Computed values

HSE06 run on ordered W0.5Mo0.5Se2 (P-6m2, hexagonal), fluorine substituting for selenium, site 2g at 0 0 0.37 finished: transition level above valence band (+1/0) = 0.47 eV, transition level below conduction band (+1/0) = 0.95 eV
HSE06 run on T2-MgAl2C2 (P-3m1), C on Al's site finished: transition level above valence band (+1/0) = 1.68 eV, transition level below conduction band (+1/0) = 0.82 eV